[r2SCAN] Bi2ZnSc6 (space group P-62m): mean field temperature = 931 K, Curie Weiss temperature = 917 K, magnon bandwidth = 870 meV
[r2SCAN] Zn3Ru4 (space group I4/mmm): mean interband ε2 from 800 to 2500 nm = 38
[HSE06] Ga2MoTi3 (space group P2/m): density of states within about 0.4 eV of the Fermi level = 0.326 states/eV per atom
[HSE06] Cu2TbKF8 (space group I422) (remark: 4f levels left out): calculated band gap = 5.58 eV